Calculated properties

Ba₂O₆SnTi [P4/mmm] by DFT-PBE -> unit cell volume 138.9 Å³, number of formula units Z 1
MgO₃Zn₂ [Cm] by SevenNet-0 (machine-learned potential) -> unit cell volume (Z = 4) 296.9 Å³
B₂CaNa₃Pt₆ [P6/mmm] by DFT-r2SCAN -> unit cell volume (Z = 1) 209.3 Å³
BiInTe₂ [C2/c] by DFT-r2SCAN -> unit cell volume (16 atoms) 556.6 Å³, volume per atom 34.79 Å³
Ta2Zn [Fmmm] by MACE-MPA-0 (machine-learned potential) -> unit cell volume (Z = 4) 201.9 Å³, volume per atom 16.82 Å³
GeO2 [I4/mmm] by PET-OMat-S (machine-learned potential) -> unit cell volume 521.3 Å³, number of atoms in the cell 24
cubic BaO₃Zr by r²SCAN+D3(BJ)-ATM -> unit cell volume 73.91 Å³, number of formula units Z 1
B₂CrV₂ [P4/mbm] by DFT-PBE -> unit cell volume 95.50 Å³, number of atoms in the cell 10
Zn2Sn2As3P [C2] by DFT-r2SCAN -> unit cell volume 393.1 Å³, number of atoms in the cell 16, volume per atom 24.57 Å³
Cl [C2/m] by HSE06+D3(BJ) -> unit cell volume (4 atoms) 119.2 Å³, volume per atom 29.80 Å³
GeIrZr [P6̄2m] by DFT-PBEsol -> unit cell volume (9 atoms) 147.5 Å³
ordered Ba₀.₅Sr₀.₅TiO₃ [Fm3̄m] by RPBE -> unit cell volume (40 atoms) 521.2 Å³
rock salt SZn [Fm3̄m] by DFT-r2SCAN -> unit cell volume 129.8 Å³, number of atoms in the cell 8, volume per atom 16.23 Å³
Au₂PtZn [P4mm] by DFT-PBEsol -> unit cell volume (Z = 1) 62.16 Å³, volume per atom 15.54 Å³
Cu₂S₅Sr₂U [C2/m] by DFT-r2SCAN -> unit cell volume (20 atoms) 435.6 Å³, volume per atom 21.78 Å³
ZrTa2B6 [P6/mmm] by DFT-r2SCAN -> unit cell volume 85.23 Å³, number of atoms in the cell 9, volume per atom 9.470 Å³